Simulation summary

r²SCAN-L gives AuIn₂ [P4/mmm, No. 123] a cell volume V (3 atoms) of 72.24 Å³.

MACE-MPA-0 (machine-learned potential) predicts that PtIn₇ [Fm3̄m, No. 225] has a cell volume V of 779.6 Å³ and a number of formula units Z of 4.

DFT-LDA gives LiAg₃ [Fmmm, No. 69] a cell volume V (16 atoms) of 245.4 Å³ and a volume per atom of 15.33 Å³.

r2SCAN meta-GGA predicts that WInO₄ [P2₁/c, No. 14] has a cell volume V of 145.9 Å³ and a number of formula units Z of 2.

BLYP predicts that WZ indium phosphide has a cell volume V of 112.1 Å³ and a number of formula units Z of 2.

r2SCAN meta-GGA gives RuIrGe2 [Pmc21] a cell volume V of 119.1 Å³, a number of formula units Z of 2 and a volume per atom of 14.89 Å³.

EAM (force field) predicts that Ni₂AuAg [P2/m, No. 10] has a cell volume V of 57.49 Å³ and a number of formula units Z of 1.

PET-OMAD-S (machine-learned potential) predicts that cotunnite HfO2 [Pnma] has a cell volume V of 116.6 Å³, a number of atoms in the cell of 12 and a volume per atom of 9.714 Å³.

r2SCAN meta-GGA predicts that Ti₂FeCo₂Sb₃ [P3m1, No. 156] has a cell volume V of 142.8 Å³ and a number of formula units Z of 1.

r2SCAN meta-GGA gives Sr3Cu4Ga4 [Immm] a cell volume V (22 atoms) of 474.1 Å³ and a volume per atom of 21.55 Å³.

PBE+D3(BJ) gives HfZrN₂Cl₂ [C2/m, No. 12] a cell volume V of 408.5 Å³ and a number of formula units Z of 4.

MACE-MPA-0 (machine-learned potential) gives AgP₃ [Pm3̄m, No. 221] a cell volume V (Z = 1) of 64.56 Å³.

DFT (PBEsol) predicts that Na₂NbOsO₆ [R3̄, No. 148] has a cell volume V (hexagonal axes, 30 atoms) of 347.5 Å³.

PET-MAD-S 1.6 (machine-learned potential) predicts that Ti₂SnN [R3̄m, No. 166] has a cell volume V (hexagonal axes, Z = 3) of 174.7 Å³ and a volume per atom of 14.56 Å³.

DFT (PBEsol) gives PbSrZrSnO₆ [F4̄3m, No. 216] a cell volume V of 552.1 Å³ and a number of atoms in the cell of 40.

DFT (PBEsol) gives Sn₃In₂O₆ [I4/mmm, No. 139] a cell volume V (22 atoms) of 338.3 Å³ and a volume per atom of 15.38 Å³.

r²SCAN+SOC predicts that W₄Mo [P1̄, No. 2] has a cell volume V of 79.37 Å³ and a number of atoms in the cell of 5.

HSE06+D3(BJ) gives MgBr₂ (magnesium bromide) [P6₃mc, No. 186] a cell volume V of 152.1 Å³ and a number of atoms in the cell of 6.

r2SCAN meta-GGA predicts that Cd₅SeTe₄ [I4̄, No. 82] has a cell volume V of 677.8 Å³ and a number of formula units Z of 2.

r2SCAN meta-GGA gives CuNb₃O₈ [P2₁/c, No. 14] a cell volume V (Z = 4) of 554.9 Å³.

DFT (PBEsol) gives AlAg [P4/mmm, No. 123] a cell volume V (Z = 1) of 32.37 Å³.

SevenNet-l3i5 (machine-learned potential) gives TiMnO₄ [Cmmm, No. 65] a cell volume V (12 atoms) of 123.8 Å³.

DFT (PBEsol) gives BaSrNb₂O₆ [Fm3̄m, No. 225] a cell volume V of 529.2 Å³ and a number of formula units Z of 4.

DFT (PBEsol) predicts that Cu₂Al₂S₂TeSe [P1, No. 1] has a cell volume V (8 atoms) of 166.2 Å³.

rVV10 gives Ca₃PbTe₂Br₄ [Pm, No. 6] a cell volume V (Z = 1) of 334.5 Å³.

DFT (PBE) gives cubic perovskite NaMoO₃ a cell volume V of 59.10 Å³ and a number of atoms in the cell of 5.

HSE06 hybrid DFT predicts that Lu₅Ag₃F₁₈ [P6̄, No. 174] has a cell volume V (26 atoms) of 334.9 Å³.

PET-OMAD-S (machine-learned potential) gives Na₆LaLuAs₄ [C2/m, No. 12] a cell volume V (Z = 2) of 544.4 Å³.

r2SCAN meta-GGA predicts that YLuGe₂O₇ [C2, No. 5] has a cell volume V (Z = 2) of 304.9 Å³.

DFT (PBE) gives SiGe₅P₈ [Pm, No. 6] a cell volume V of 328.6 Å³ and a number of atoms in the cell of 14.

r2SCAN meta-GGA gives C (carbon) [Fd3̄m, No. 227] a cell volume V of 45.13 Å³ and a number of atoms in the cell of 8.

DFT (PBEsol) gives Hf₂ZrGeO₈ [C222, No. 21] a cell volume V (Z = 2) of 314.9 Å³.